## orthorhombic Pt₃Pb₂Se₂ (Cmcm, No. 63)
r2SCAN results
E_above_hull: 0.0 meV/atom
cohesive energy Ec: 4.39 eV per atom
density of states at the Fermi level: 0.20 per eV per atom
bare Sommerfeld coefficient: 3.36 mJ/(mol K²)
theoretical density: 11.9 g/cc
ΔEf with SOC: -0.352 eV per atom

## orthorhombic Ho₂CuGe₆ (Amm2, No. 38)
r2SCAN results
E_above_hull: 64 meV/atom
density of states at the Fermi level: 0.21 per eV per atom
bare Sommerfeld coefficient: 4.41 mJ/(mol K²)
theoretical density: 8.00 g/cc